According to r²SCAN, AgIn2Ga2 (Ibam) has a Drude plasma frequency of 6.44 eV, a Fermi velocity vF (rms) of 9.77 ×10⁵ m/s, a product of resistivity and mean free path of 12.2 ×10⁻¹⁶ Ω m², a smallest intraband plasma frequency of 5.48 eV, a largest intraband plasma frequency of 7.44 eV and a product of bulk resistivity and mean free path (ρ0λ) along the optimal axis of 9.72 ×10⁻¹⁶ Ω m².
At the HSE06 level, zinc-blende AlN (under +2.4% shear between [001] and [110]) shows a lowest optical phonon frequency at Γ (imaginary shown as negative) of 655.4 cm⁻¹.